First-principles data

When KNaV4O9·2H2O in No. 15 is calculated with r2SCAN+U, the elastic constant (C11) is 115 GPa, the elastic constant (C12) is 20.5 GPa, the elastic constant (C13) is 40.1 GPa, the elastic constant (C22) is 52.1 GPa, the elastic constant (C23) is 34.5 GPa and the elastic constant (C33) is 135 GPa. When the Pt-Cu compound Pt4Cu3 in No. 146 is calculated with r2SCAN, the elastic constant (C11) is 323 GPa, the elastic constant (C12) is 179 GPa, the elastic constant (C13) is 167 GPa, the elastic constant (C33) is 327 GPa, the elastic constant (C44) is 58.2 GPa and the elastic constant (C14) is 19.7 GPa. When 3R-ZrCl2 in No. 160 is calculated with r2SCAN+rVV10, the elastic constant (C11) is 145 GPa, the elastic constant (C12) is 27.9 GPa, the elastic constant (C13) is 11.7 GPa, the elastic constant (C33) is 39.8 GPa, the elastic constant (C44) is 9.1 GPa and the elastic constant (C14) is 2.2 GPa. We ran r2SCAN+rVV10 on ordered Ba1.5Sr0.5Pt in No. 12 and found that its elastic constant (C44) is 7.1 GPa, its elastic constant (C55) is 8.5 GPa, its elastic constant (C66) is 9.2 GPa, its elastic constant (C15) is 3.5 GPa, its elastic constant (C25) is 2.3 GPa and its elastic constant (C35) is 6.2 GPa. When the Ba-Mg-Ag compound BaMg3Ag in No. 11 is calculated with r2SCAN, the elastic constant (C46) is -2.8 GPa. We ran r2SCAN on Sc3Ni6Ge2 in Im-3m and found that its elastic constant (C11) is 207 GPa, its elastic constant (C12) is 104 GPa and its elastic constant (C44) is 96.7 GPa. We ran r2SCAN+rVV10 on C26H22Bi2Br6S4 in No. 2 and found that its elastic constant (C45) is 3.6 GPa, its elastic constant (C46) is 2.3 GPa and its elastic constant (C56) is 8.0 GPa. We ran r2SCAN+U on Ba1 Mo2 O14 P4 in No. 15 and found that its elastic constant (C11) is 193 GPa, its elastic constant (C12) is 18.3 GPa, its elastic constant (C13) is 39.1 GPa, its elastic constant (C22) is 112 GPa, its elastic constant (C23) is 32.0 GPa and its elastic constant (C33) is 103 GPa. We ran r2SCAN+rVV10 on Cl8 Cs1 H2 Sb1 in No. 2 and found that its elastic constant (C24) is 1.1 GPa, its elastic constant (C25) is -0.7 GPa, its elastic constant (C26) is 1.4 GPa, its elastic constant (C34) is -2.9 GPa, its elastic constant (C35) is -1.5 GPa and its elastic constant (C36) is -2.0 GPa. We ran r2SCAN on Hf2O in Pnnm and found that its elastic constant (C44) is 113 GPa, its elastic constant (C55) is 121 GPa and its elastic constant (C66) is 120 GPa. We ran r2SCAN on the titanium tantalum sulfide TiTaS3 in No. 11 and found that its elastic constant (C11) is 126 GPa, its elastic constant (C12) is 45.6 GPa, its elastic constant (C13) is 68.5 GPa, its elastic constant (C22) is 177 GPa, its elastic constant (C23) is 57.9 GPa and its elastic constant (C33) is 181 GPa. We ran r2SCAN on the La-Y-In compound La2Y2In in No. 166 and found that its elastic constant (C11) is 79.1 GPa, its elastic constant (C12) is 27.8 GPa, its elastic constant (C13) is 12.7 GPa, its elastic constant (C33) is 73.1 GPa, its elastic constant (C44) is 21.0 GPa and its elastic constant (C14) is -12.9 GPa.